| formula | space group | case | functional | remark | result | measured |
|---|---|---|---|---|---|---|
| Na₃VO₂S₂ | Pbca, orthorhombic | - | r2SCAN | - | energy above hull 0.0 meV/atom; cohesive energy 4.28 eV/atom; density 2.38 g/cm³ | - |
| tetragonal AlInAs₂(100) [zincblende (110)]/rhombohedral perovskite PrAlO₃(11-20) heterostructure | - | - | r2SCAN+rVV10 with HSE06 band edges | 4f levels left out | valence offset (film less substrate) 3.54 eV; conduction offset (film less substrate) -0.51 eV | - |
| Fm-3m Li2Te(111) on P-4m2 AlGaAs2(100) [zincblende (110)] | - | - | r2SCAN+rVV10 with HSE06 band edges | - | valence offset (film less substrate) -0.63 eV; conduction offset (film less substrate) 0.54 eV | - |
| Mg3NbRh4 | I4/mmm | - | r2SCAN | - | shear modulus 78.7 GPa; Young's modulus 202 GPa; Poisson ratio 0.28; density 8.01 g/cm³; hydrostatic bulk modulus 154 GPa; universal anisotropy index 0.04 | - |
| copper titanate (CuTiO₃) | P-1, triclinic | V_{Ti}[0], supercell of 30 atoms | HSE06 | - | computed gap between filled and empty levels 1.396 eV; net spin moment of the cell 0.000 μB; largest spin moment on one atom 0.755 μB | - |
| calcite-type aluminum orthoborate | - | - | r2SCAN | - | electrons per atom (filled shells, Al 3p) 0.7; band centre from the valence band top (filled shells, Al 3p) -4.59 eV; electrons per atom (filled shells, B 2p) 1.0; band centre from the valence band top (filled shells, B 2p) -5.04 eV; electrons per atom (filled shells, O 2p) 5.0; band centre from the valence band top (filled shells, O 2p) -3.31 eV | - |
| thorium tetraboride (ThB₄) | P4/mbm, tetragonal | - | r2SCAN | - | reflectance (450 nm) 36 %; reflectance (550 nm) 44 %; reflectance (633 nm) 50 %; reflectance (650 nm) 50 % | - |
| Cs₂TlTiCl₆ | Fm-3m, cubic | Ru_{Ti}, on 1 of 4 sublattice sites | CAM-B3LYP | doubtful | computed widest gap near the Fermi level 2.893 eV; computed gap between filled and empty levels 2.893 eV; net spin moment of the cell 2 μB | - |
| MgAgAu₄(110) surface | C2/m, monoclinic | terminated by half a plane of Ag, with Au beneath | r2SCAN | - | tensile surface stress averaged over directions 1.1 N/m | - |
| ordered Hg₀.₅Zn₀.₅S | Cm, monoclinic | La_{Hg}, site 2a: 0.24 0 0.73 | DD-RSH-CAM | - | transition level above valence band (+1/0) 1.91 eV; transition level below conduction band (+1/0) 0.00 eV | - |
| Nb₅Pb₃ | Cmmm, orthorhombic | - | HISS | - | lowest optical phonon at the zone centre (negative if imaginary) 81.38 cm⁻¹ | - |
| C-type dysprosium oxide | - | - | BLYP | - | formation energy -3.73 eV per atom | formation enthalpy -1863.6 kJ/mol |